When monoclinic P3O7 in Cc, #9 is calculated with r2SCAN+rVV10, the enthalpy of formation is -2.09 eV atom⁻¹.
We ran r2SCAN on orthorhombic Y4O4S3 in Amm2, #38 (calculated at 300 K) and found that its κ_ph ∥ a is 7.7 W/mK, its b-axis lattice thermal conductivity is 9.5 W/mK and its c-axis phonon thermal conductivity k_ph is 3.8 W/mK.
When tetragonal Fe4BeAs2 in I4/mcm, #140 is calculated with r2SCAN, the V/N is 12.7 Å³ per atom.
When orthorhombic RuGa2 in Fddd, #70 (temperature: 300, grain: 50) is calculated with Boltzmann equation in PET-MAD, on a structure that the potential relaxed and DFT didn't, the average lattice thermal conductivity at 300 K for a grain size of 50 nm (BTE, machine-learning potential) is 4.13 W/mK.
We ran PBEsol on the (1 1 1) face of cubic Mg2RhAg in Fm-3m, #225 and found that its specific surface energy is 1.30 J/m2.
When Pd14AgAu in Amm2 is calculated with r2SCAN, the DOS at the Fermi level (SOC included) is 1.22 per eV per atom.
When hole transport in tetragonal Mg2HgCdSe4 in I-42m, #121 is calculated with r2SCAN + spin-orbit coupling, the peak thermoelectric power factor per relaxation time at 300 K for a thermopower magnitude of 100 μV/K or more is 8.6 ×10¹⁰ W/(m K² s).
We ran r2SCAN on tetragonal Mn2Pd9Bi in P4/mmm, #123 and found that its elastic stiffness constant C11 is 201 GPa, its elastic stiffness constant C12 is 134 GPa, its elastic stiffness constant C13 is 134 GPa, its elastic stiffness constant C33 is 190 GPa, its elastic stiffness constant C44 is 66.5 GPa and its elastic stiffness constant C66 is 68.2 GPa.
When monoclinic Y4PtSeS2 in P2/m, #10 is calculated with r2SCAN, the elastic stiffness constant C44 is 59.8 GPa, the elastic stiffness constant C55 is 51.4 GPa, the elastic stiffness constant C66 is 46.4 GPa, the elastic stiffness constant C15 is -12.4 GPa, the elastic stiffness constant C25 is 20.4 GPa and the elastic stiffness constant C35 is -1.6 GPa.
We ran r2SCAN on a V_{O}^{×} center in monoclinic Ti5NbO12 in C2/m, #12 and found that its change in net magnetic moment per vacancy is 3.16 μ_B.
When Cu is calculated with r2SCAN, the average linear TEC at T = 1000 K is 15.7 ppm/°C.
When tetragonal Ca2Ru3RhSi4 in P-4m2, #115 is calculated with r2SCAN, the reflectivity at 450 nm is 43 %, the reflectivity at 550 nm is 48 %, the reflectivity at 633 nm is 47 % and the reflectivity at 650 nm is 48 %.
We ran r2SCAN on a V_{As}^{×} center in cubic Ga4AsP3 in P-43m, #215 (in the arsenic-rich limit) and found that its defect formation energy without geometry optimisation is 4.25 eV and its Δμ_tot is 1 μ_B.
When trigonal Ta2VSi2C5 in P3m1, #156 is calculated with r2SCAN, the lowest optical-branch frequency at the BZ center (negative for an imaginary mode) is 45.29 cm^-1.
When tetragonal KNaGdTaO5 in P4/nmm, #129 is calculated with r2SCAN, the average gadolinium spin moment with its induced spin polarisation included is 7 μ_B.
When tetragonal Sr2Sc4As3O2 in I4/mmm, #139 is calculated with r2SCAN, the calculated energy gap is 0.00 eV.